| Crystal | Space group | Theory | Result |
|---|---|---|---|
| Zr5AgSb3 | P63/mcm | r2SCAN | S$_{11}$ + S$_{12}$ at 0 K 3.74 1/TPa; compliance coefficient S13 (0 K) -0.97 1/TPa; compliance coefficient S33 (0 K) 4.78 1/TPa |
| Ga$_{2}$GeSe | I$\bar{4}$2d | r2SCAN | S$_{11}$ + S$_{12}$ at 0 K 10.1 1/TPa; compliance coefficient S13 (0 K) -4.37 1/TPa; compliance coefficient S33 (0 K) 14.4 1/TPa |
| melilite-type Ba$_{2}$MgGe$_{2}$O$_{7}$ | - | r2SCAN | S$_{11}$ + S$_{12}$ at 0 K 7.25 1/TPa; compliance coefficient S13 (0 K) -3.24 1/TPa; compliance coefficient S33 (0 K) 11.1 1/TPa |
| Ta$_{6}$Zn$_{7}$ | R$\bar{3}$m | r2SCAN | S$_{11}$ + S$_{12}$ at 0 K 2.64 1/TPa; compliance coefficient S13 (0 K) -0.76 1/TPa; compliance coefficient S33 (0 K) 3.41 1/TPa |
| V$_{3}$B$_{4}$ | Immm | r2SCAN | compliance coefficient S11 (0 K) 1.64 1/TPa; compliance coefficient S22 (0 K) 2.22 1/TPa; compliance coefficient S33 (0 K) 1.62 1/TPa; compliance coefficient S12 (0 K) -0.41 1/TPa; compliance coefficient S13 (0 K) -0.15 1/TPa; compliance coefficient S23 (0 K) -0.41 1/TPa |
| PbSnTe2 | R3m | r²SCAN+rVV10 | S$_{11}$ + S$_{12}$ at 0 K 15.9 1/TPa; compliance coefficient S13 (0 K) -7.25 1/TPa; compliance coefficient S33 (0 K) 32.4 1/TPa |
| Nb$_{7}$B$_{6}$C$_{3}$ | Cmmm | r2SCAN | compliance coefficient S11 (0 K) 2.02 1/TPa; compliance coefficient S22 (0 K) 1.94 1/TPa; compliance coefficient S33 (0 K) 2.32 1/TPa; compliance coefficient S12 (0 K) -0.30 1/TPa; compliance coefficient S13 (0 K) -0.59 1/TPa; compliance coefficient S23 (0 K) -0.50 1/TPa |
| AgCu$_{2}$SbS$_{4}$ | I$\bar{4}$2m | r2SCAN | S$_{11}$ + S$_{12}$ at 0 K 15.4 1/TPa; compliance coefficient S13 (0 K) -10.6 1/TPa; compliance coefficient S33 (0 K) 26.4 1/TPa |